First-principles data

Mo2NbTiN4 (P-6m2, No. 187) | PBEsol | volume of the unit cell (8 atoms) 79.44 Å³ | volume per atom 9.931 Å³
TiZrN2 (P-6m2, No. 187) | SevenNet-0 (machine-learned potential) | volume of the unit cell 43.76 Å³ | number of atoms in the cell 4
Ra4AsBr4 (C2/m) | r2SCAN+rVV10 | volume of the unit cell (Z = 2) 794.3 Å³
CoSiSe (P21/c, No. 14) | r2SCAN+rVV10 | volume of the unit cell (12 atoms) 177.2 Å³ | volume per atom 14.77 Å³
Mo2SSe3 (Pmm2, No. 25) | PET-OMAD-S+D3(BJ) (machine-learned potential) | volume of the unit cell 217.1 Å³ | number of formula units Z 2
ScNbPt2Sn2 (Pmn21) | r2SCAN | volume of the unit cell (12 atoms) 249.8 Å³
CS2 (P42/mnm) | r2SCAN+D3(BJ) | volume of the unit cell (6 atoms) 161.6 Å³ | volume per atom 26.93 Å³
MnGe2SeTe2 (I4/mmm, No. 139) | r2SCAN (remark: not the ground state) | volume of the unit cell 296.6 Å³ | number of atoms in the cell 12
CdMgLi2 (Fm-3m, No. 225) | r2SCAN | volume of the unit cell 295.5 Å³ | number of atoms in the cell 16
Al15CdNi29Hf15 (I-4, No. 82) | r2SCAN | volume of the unit cell 1675 Å³ | number of formula units Z 2 | volume per atom 13.96 Å³
NbSrSbO6 (P312, No. 149) | r2SCAN | volume of the unit cell 131.0 Å³ | number of atoms in the cell 9
Be8Ni4Co (P2/m, No. 10) | r2SCAN | volume of the unit cell (26 atoms) 221.8 Å³ | volume per atom 8.530 Å³
Zn32O16TeS15 (I-4, No. 82) | r2SCANh | volume of the unit cell 1967 Å³ | number of atoms in the cell 128 | volume per atom 15.37 Å³
Zn3MgS2Se2 (Amm2, No. 38) | PBEsol | volume of the unit cell (16 atoms) 345.8 Å³
Ca2RhN2 (I4/mmm) | PBEsol | volume of the unit cell (Z = 2) 153.8 Å³
Mn4La2Si3H2 (I4/mmm, No. 139) | r2SCAN | volume of the unit cell 376.0 Å³ | number of formula units Z 2
BaAl2SnO6 (P4/mmm) | revTPSS | volume of the unit cell (Z = 1) 107.4 Å³
RbLiTa2O6 (Fm-3m) | AM05 | volume of the unit cell 503.5 Å³ | number of formula units Z 4
LiPtPb4 (I4/mcm) | r2SCAN | volume of the unit cell (Z = 4) 597.4 Å³
C2HgN2S2 (P21/c, No. 14) | r2SCAN+D3(BJ) | volume of the unit cell (14 atoms) 268.1 Å³ | volume per atom 19.15 Å³
NiP2Se6 (C2, No. 5) | r2SCAN+rVV10 | volume of the unit cell (Z = 2) 421.4 Å³
TiTaCN (R3m, No. 160) | PBEsol | volume of the unit cell (hexagonal axes, Z = 3) 122.5 Å³
delta-WN (P-6m2, No. 187) | PBEsol | volume of the unit cell 20.09 Å³ | number of formula units Z 1
SrP (Immm, No. 71) | r2SCAN | volume of the unit cell (Z = 4) 241.0 Å³